First-principles data

* monoclinic Ba$_{4}$AlInSn$_{2}$P$_{2}$ in Pm, No. 6: PBEsol volume of the unit cell (10 atoms) 343.9 Å³
* tetragonal La$_{2}$Ru$_{3}$CoIn$_{4}$ in P$\bar{4}$m2, No. 115: HSE12s unit-cell volume 219.9 Å³, number of formula units Z 1